* Na2SiBrI5 in I4mm: MACE-MPA-0 (machine-learned potential) volume of the conventional unit cell 729.5 Å³, number of atoms in the cell 18
* Sr2MgCd3Sb2Bi2 in Cm: r²SCAN conventional cell volume 630.8 Å³, number of atoms in the cell 20, volume per atom 31.54 Å³
* Cd6S2Se3Te in Cm: HSE06 unit cell volume (Z = 2) 690.5 Å³, volume per atom 28.77 Å³
* Ga2S3 (gallium(III) sulfide) in Cm: PBEsol cell volume 470.6 Å³, number of atoms in the cell 20
* wurtzite beryllium selenide in P6_3mc: PBEsol cell volume V 67.97 Å³, number of formula units Z 2, volume per atom 16.99 Å³
* scheelite-type lithium lutetium fluoride: HSE06 conventional cell volume 279.1 Å³, number of atoms in the cell 24
* PuCo2 in Fd-3m: mBEEF (remark: doubtful) unit cell volume 351.0 Å³, number of atoms in the cell 24, volume per atom 14.62 Å³
* Heusler Co2FeSi: r²SCAN unit cell volume (16 atoms) 175.7 Å³
* Mg3Si2GeSb6 in P31m: PBEsol unit-cell volume (Z = 1) 369.8 Å³
* CaCr6Sn in I4/mmm: r²SCAN conventional cell volume 530.9 Å³, number of formula units Z 4
* B2Al2P3As in P3m1: PBEsol conventional cell volume 130.9 Å³, number of atoms in the cell 8
* YReFe4 in F-43m: MACE-MPA-0 (machine-learned potential) unit cell volume 341.1 Å³, number of atoms in the cell 24
* PaAu2In in Fm-3m: r²SCAN conventional cell volume (16 atoms) 345.9 Å³
* CuAgInSn in P3m1: LDA cell volume 80.39 Å³, number of formula units Z 1, volume per atom 20.10 Å³
* W3VGeSi7 in Cm: r²SCAN conventional cell volume (Z = 2) 322.6 Å³, volume per atom 13.44 Å³
* NaSi6 in Cmcm: LDA unit-cell volume 519.1 Å³, number of formula units Z 4, volume per atom 18.54 Å³
* MgZnO2 in P3m1: PBE unit cell volume 49.11 Å³, number of formula units Z 1
* Al4Se3S in P3m1: PET-MAD-S 1.6+D3(BJ) (machine-learned potential) volume of the conventional unit cell (8 atoms) 192.6 Å³, volume per atom 24.07 Å³
* NiVTe2 in P-3m1: r2SCAN+rVV10 unit-cell volume 83.72 Å³, number of formula units Z 1
* V4InC2Sb in P-6m2: r²SCAN conventional cell volume (8 atoms) 107.8 Å³, volume per atom 13.48 Å³
* CuAg3 in Pm-3m: PBEsol+SOC unit cell volume 61.46 Å³, number of formula units Z 1, volume per atom 15.36 Å³
* SrEuNb2O6 in Fm-3m: r²SCAN volume of the unit cell (Z = 4) 525.6 Å³
* AgSbS in Pnma: SG4 cell volume V (Z = 4) 311.4 Å³
* Li5PO in P2_1/m: r2SCAN+rVV10 conventional cell volume (14 atoms) 161.6 Å³
* ThOSe (thorium oxyselenide) in P4/nmm: revTPSS unit cell volume (6 atoms) 114.2 Å³
* Sc4Te3Se in Fm-3m: PET-MAD-S 1.6 (machine-learned potential) (remark: doubtful) cell volume V 1553 Å³, number of formula units Z 8
* WIr5Al4 in P4/mmm: PBEsol unit-cell volume (Z = 1) 136.1 Å³, volume per atom 13.61 Å³
* Sc2S2Te in Immm: MACE-MPA-0 (machine-learned potential) cell volume 254.0 Å³, number of formula units Z 2
* TaNi3 in P6_3/mmc: PBEsol cell volume V 95.04 Å³, number of atoms in the cell 8
* Pt2PdRuGe2Si2 in Pm: MACE-MPA-0 (machine-learned potential) conventional cell volume 124.2 Å³, number of atoms in the cell 8, volume per atom 15.52 Å³
* PbTe2 in Pnnm: r²SCAN unit cell volume 237.3 Å³, number of formula units Z 2
* Mg5HgSSe5 in R3: PET-OMAD-S (machine-learned potential) volume of the conventional unit cell (hexagonal axes) 932.6 Å³, number of atoms in the cell 36